* Sc<sub>7</sub>Rh<sub>2</sub>S<sub>2</sub> (Imm2): DFT-r2SCAN elastic constant (C11) 148 GPa, elastic constant (C12) 75.7 GPa, elastic constant (C13) 67.9 GPa, elastic constant (C22) 162 GPa, elastic constant (C23) 61.9 GPa, elastic constant (C33) 124 GPa
* CrFeIr<sub>2</sub> (Pmmm): DFT-PBEsol (remark: doubtful: it relaxed to a cell whose proportions differ from the given one's by over 8%) net magnetic moment 0.49 μB per atom
* AuSb2 (Pa-3): DFT-r2SCAN plasma frequency 4.88 eV, rms Fermi velocity 7.75 ×10⁵ m/s, resistivity times mean free path 16.8 ×10⁻¹⁶ Ω m²
* ordered Cd<sub>0.2</sub>Zn<sub>0.8</sub>Se (I-4): r²SCAN+rVV10 volume 23.5 Å³ per atom
* PrFe4P12 (Im-3): B3LYP formation energy -0.32 eV per atom
* LaCuW<sub>2</sub>O<sub>8</sub> (P-1): r²SCAN+SOC (remark: The undoped crystal's own electrons and holes change the coefficient by 10 μV/K or more up to 10¹⁸ per cm³ at 900 K, and the second set's often at heavier doping and lower temperature too. Those values hang on the gap, and on giving electrons and holes the same relaxation time. r2SCAN usually makes a gap too narrow. HSE06 gives these bands a gap of 2.64 eV) undoped Seebeck coefficient (900 K) -59 μV/K
* TaCoNi<sub>6</sub> (P4/mmm): DFT-r2SCAN theoretical band gap with spin-orbit coupling 0.00 eV
* V<sub>2</sub>Cr<sub>2</sub>C<sub>3</sub> (C2/m): DFT-r2SCAN rms displacement at 298 K (C, a) 0.061 Å, rms displacement at 298 K (C, b) 0.057 Å, rms displacement at 298 K (C, c) 0.061 Å
* CaCu<sub>2</sub>O<sub>3</sub> (Pmmn), point defect Ag<sub>Cu</sub>, 1/16 substitution: BEEF-vdW (remark: doubtful: it includes the strain energy of another functional's geometry) substitution energy 0.87 eV
* Ni<sub>4</sub>CuGa<sub>3</sub> (P4/mmm): DFT-r2SCAN absorption of a small sphere in water (400 to 700 nm) 23 μm²/μm³, absorption of a small sphere in water (700 to 1350 nm) 6.6 μm²/μm³
* TiVC<sub>2</sub> (R-3m): DFT-r2SCAN theoretical band gap 0.00 eV
* Hg<sub>2</sub>(AsO<sub>4</sub>)F (C2/c), point defect V<sub>As</sub>: r²SCAN with HSE06 band edges (remark: further charges may be stable) zero phonon line (hole capture at charge 0) 1.54 eV
* chalcopyrite CdSiSb<sub>2</sub>, point defect In<sub>Cd</sub>: DFT-HSE06 transition level above valence band (+1/0) 0.94 eV, transition level below conduction band (+1/0) 0.00 eV
* FrCuCm<sub>2</sub>S<sub>4</sub> (Cmcm): r²SCAN+rVV10 hole mass (along a) 1.2 m_e, hole mass (along c) 3.4 m_e, hole mass (along b) 4.8 m_e
* RbAuAl<sub>2</sub>Te<sub>4</sub> (P2/m): DFT-HSE06 theoretical band gap 2.40 eV
* WFePt<sub>4</sub> (P4/mmm): DFT-r2SCAN largest spin moment within a sphere 3.35 μB
* Ca<sub>5</sub>PdO<sub>6</sub> (C2/m): DFT-r2SCAN mean spins with what they induce (Pd) 2 μB
* Bi<sub>2</sub>I (Cmcm): r²SCAN+rVV10 density 7.79 g/cm³, cohesive energy 2.37 eV/atom, states at Fermi level 0.153 per eV per atom
* L12 TaIr3 (Pm-3m): DFT-r2SCAN mean linear thermal expansion (100 K) 4.3 ppm/K, mean linear thermal expansion (200 K) 5.7 ppm/K, mean linear thermal expansion (300 K) 6.0 ppm/K, mean linear thermal expansion (400 K) 6.2 ppm/K, mean linear thermal expansion (500 K) 6.2 ppm/K, mean linear thermal expansion (700 K) 6.3 ppm/K
* MgAu<sub>2</sub>Zn<sub>2</sub>Ga<sub>2</sub> (C2/m): DFT-r2SCAN quadrupole coupling size (Zn) 5.14 MHz, highest NQR line (Zn) 1.54 MHz, field gradient Vzz (Ga) 13.3 ×10²¹ V/m², field gradient's asymmetry (Ga) 0.00, quadrupole coupling size (Ga) 55.2 MHz, highest NQR line (Ga) 27.6 MHz
* TiRuIrGa (F-43m): DFT-r2SCAN elastic constant (C11) 421 GPa, elastic constant (C12) 163 GPa, elastic constant (C44) 138 GPa
* LaCu<sub>2</sub>Ag<sub>2</sub> (I4/mmm): DFT-r2SCAN states at the Fermi level per eV per atom of its element (La 5d) 0.89, states at the Fermi level per eV per atom of its element (La 4f) 0.097, states at the Fermi level per eV per atom of its element (Cu 3d) 0.083, states at the Fermi level per eV per atom of its element (Ag 4d) 0.052
* Ca<sub>2</sub>Rh<sub>3</sub>ZnAs<sub>4</sub> (P-4m2): DFT-r2SCAN unscreened plasma energy of free electrons 4.13 eV, least unscreened plasma energy over polarisations 2.58 eV, lowest plasmon 17.19 eV, plasmonic quality −ε1/ε2 at 633 nm 0.48, sunlight absorbed by an opaque piece 43 %, daylight through a 10 nm film 44 %
* ScGaO<sub>3</sub> (P6<sub>3</sub>/mmc): DFT-r2SCAN electronic permittivity 4.12, ionic permittivity 18.8, refractive index 2.03, birefringence 0.049, reflectance below the gap 0.116, electronic polarisability 6.69 Å³ per formula unit